Computed values

According to r2SCAN+U+rVV10, KCaTiBr6 (C2/c) has a magnetisation of 0.039 T.
According to r2SCAN, D022 tantalum trialuminide (I4/mmm) has a phonon-limited resistivity at 300 K of 25.0 μΩ cm. In the lab, TaAl3 (I4/mmm) shows a resistivity of 141.9 μΩ cm.
According to MS0, FrCuO (Cmcm) has an electron effective mass of 0.68 electron masses.
At the r2SCAN level, double perovskite barium indium tantalate shows a band gap's slope at 300 K of -0.87 meV/K, a band gap's zero point shift of -593 meV, a band gap's shift at 300 K of -740 meV, a band gap's change from 0 to 300 K of -147 meV and a mean electronic permittivity of 4.30.
At the r2SCAN level, ZnIn2SnO6 (R3) shows a mean Bader charge (Zn) of 1.37 e, a mean Bader charge (In) of 1.97 e, a mean Bader charge (Sn) of 2.52 e and a mean Bader charge (O) of -1.30 e.
At the PBEsol+SOC level, BaNiSn3 (I4mm) shows a phonon energy below which half of the resistivity at 77 K lies of 11 meV.
According to r2SCAN, VCoSi on Si(110) has an interface energy of 1.22 J/m².
According to r2SCAN, Rh5PtIn6 (Cmmm) has a bulk modulus of 170 GPa.
At the HSE06 level, the C_S–Nb_W center in 2H-tungsten disulphide (P63/mmc) (remark: shallow levels aren't counted) shows a highest stable charge of -1 e and a lowest stable charge of -2 e.
According to r2SCAN, La3AgSnS7 (P63) has a largest longitudinal e of 1.13 C/m², a largest longitudinal d of 29.8 pC/N, a largest shear d of 33.9 pC/N, a size of hydrostatic d of 3.6 pC/N, a largest longitudinal g of 146 mV m/N and a largest thickness coupling k2 of 8.9 %.
According to r2SCAN, Na3Mg2IrO6 (C2/m) has an electron effective mass of 2.80 electron masses.
According to PET-MAD-S 1.6 (machine-learned potential), ScTe4 (P4/mcc) (remark: without LO-TO splitting) has a highest zone-center phonon of 214 cm⁻¹.
At the r2SCAN level, MoNi12Ge3 (P4/mmm) shows an interband ε2 (3 eV) of 14 and an interband ε2 (5 eV) of 8.5.
According to r2SCAN, MnGa4Al (I4/mcm) has a computed band gap of 0.00 eV.
At the MACE-MPA-0 (machine-learned potential) level, HgZnSeS (Cc) shows a lowest optical phonon at the zone centre (negative if imaginary) of 34.91 cm⁻¹.
According to r2SCAN, Mg2CuN (Cmcm) has a reflectance (450 nm) of 40 %, a reflectance (550 nm) of 43 %, a reflectance (633 nm) of 60 % and a reflectance (650 nm) of 63 %.
At the r2SCAN level, Y2Ni4InSi3 (P-4m2) shows a states at the Fermi level of 0.51 per eV per atom.
According to HSE06, a (0001)-oriented Mg3BiSb surface (P3m1) (terminated by a half-occupied layer of Mg, with Bi beneath, from the bulk band edges) has a surface electron affinity of 3.38 eV.
According to perturbation theory (r2SCAN), cubic antiperovskite Ca3PN has an electronic permittivity, as AMSET was given it of 7.4.
According to r2SCAN+rVV10 shifted to the HSE06 gap, lead monoxide (Pnma) has a computed onset above band gap of 0.28 eV, an onset of direct absorption at 10 per μm of 3.17 eV, a direct absorption at 589 nm of 0.00 per μm and an efficiency of an ideal solar cell 0.5 μm thick by direct absorption of 5.9 %.
At the r2SCAN level, LaAsO3 (P21/m) shows an elastic constant (C46) of 16.2 GPa.
At the r2SCAN+U shifted to the HSE06 gap level, KPb2UBr8 (P2/m) shows a refractive index at long wavelengths of 1.95, an electronic permittivity of 3.82, a refractive index at 589 nm of 2.06, a birefringence at long wavelengths of 0.053, a birefringence at 589 nm of 0.071 and an onset of direct absorption at 1 per μm of 2.45 eV.
According to DD-RSH-CAM, N vacancy in BaHfN2 (P4/nmm) (site 2c at 0.25 0.25 0.68) (remark: further charges may be stable) has a transition level above valence band (+2/+1) of 1.13 eV, a transition level below conduction band (+2/+1) of 1.48 eV, a transition level above valence band (+1/0) of 2.61 eV and a transition level below conduction band (+1/0) of 0.00 eV.
According to r2SCAN, a (011)-oriented Ca4MgS5 surface (Immm) (terminated by a half-occupied layer of Mg, with S beneath) has a filled surface states above valence top of 0.13 eV and a tensile surface stress averaged over directions of -0.3 N/m.